Simulation summary

BaAs2 [Pc, no. 7]
functional: r2SCAN+SOC
remark: The undoped crystal's own electrons and holes change the coefficient by 10 μV/K or more up to 10¹⁹ per cm³ at 600 K and up to 10²⁰ at 900 K, and the second set's often at heavier doping and lower temperature too. Those values, of which some even have their sign reversed, hang on the gap, and on giving electrons and holes the same relaxation time. r2SCAN usually makes a gap too narrow. HSE06 gives these bands a gap of 0.82 eV
undoped σ/τ along the least conducting axis at 300 K: 5.8e-05 ×10¹⁸ per Ω m s
undoped σ/τ along the least conducting axis at 600 K: 0.030 ×10¹⁸ per Ω m s
undoped σ/τ along the least conducting axis at 900 K: 0.27 ×10¹⁸ per Ω m s

Cd2TeSe [P-4m2], Se on Cd's site
functional: r2SCAN+rVV10 with HSE06 band edges
remark: further charges may be stable
N_unpaired (q = +1): 1
N_unpaired (q = 0): 0.00